r2SCAN, against HSE06's band edges run on cubic calcium tin oxide Ca6Sn2O in Fm-3m, no. 225, Al_{i} finished: donor ionisation energy (E_C − E_D) = 0.17 eV, defect acceptor level above the valence band edge = 0.48 eV, deepest defect energy level (above the VBM or below the CBM, whichever is closer) = 0.17 eV
r2SCAN+rVV10, against HSE06's band edges run on As2Se2S in C2/m, interstitial Na finished: donor ionisation energy (E_C − E_D) = 0.20 eV, defect acceptor level above the valence band edge = 0.91 eV, deepest defect energy level (above the VBM or below the CBM, whichever is closer) = 0.20 eV